First-principles data

With HSE06, we obtain for Ca2Ti2SnO8 (No. 12) (-3% [001] uniaxial strain) a longest center-to-vertex distance in the Ti coordination polyhedron of 2.145 Å and an average strain perpendicular to the loading direction of 1.046 %.
With r2SCAN, we obtain for C54-titanium disilicide ((100)-plane biaxial strain: +0.8%) a longest center-to-vertex distance in the Ti coordination polyhedron of 2.803 Å and a lattice strain perpendicular to the (100) planes of -0.251 %.